According to r2SCAN meta-GGA, the Nb-Re compound NbRe47 in #189 has a total spin moment per formula unit of 0.00 μB.
According to r2SCAN+rVV10, BrLuO in #62 has a total spin moment per formula unit of 0.00 μB.
At the r2SCAN meta-GGA level, AgB2O6Sr2 in #12 shows a total spin moment per formula unit of 0.00 μB.
At the r2SCAN+rVV10 level, the barium uranium tungsten oxide BaUWO7 in #63 shows a total spin moment per formula unit of 0.00 μB.